- Mg₂Ni₂H₅ (space group No. 123): r²SCAN energy above hull 38 meV/atom, cohesive energy 2.92 eV/atom, states at Fermi level 0.13 per eV per atom, unenhanced Sommerfeld coefficient 2.70 mJ/(mol K²), density 4.02 g/cm³
- double perovskite Sr₂YTaO₆: r²SCAN vibrational entropy (50 K) 18 J/(mol K), vibrational entropy (100 K) 66 J/(mol K), vibrational entropy (200 K) 161 J/(mol K), vibrational entropy (298 K) 236 J/(mol K), vibrational entropy (600 K) 391 J/(mol K), vibrational entropy (1000 K) 514 J/(mol K)
- Nd₂PdPb (space group No. 62): PET-OMat, harmonic, on a structure that the potential relaxed and DFT didn't ratio of the lowest phonon gap's upper edge to its lower (1 if there is no gap) by a learned potential 1.08, zero-point energy by a learned potential 15.9 meV per atom, vibrational entropy at 298 K by a learned potential 198.0 J/(mol K)
- TaPt2Se3 (space group P21/m): r²SCAN+rVV10 energy above hull 236 meV/atom, cohesive energy 5.26 eV/atom, states at Fermi level 0.35 per eV per atom, unenhanced Sommerfeld coefficient 4.92 mJ/(mol K²), density 10.42 g/cm³, formation energy with spin-orbit coupling -0.463 eV/atom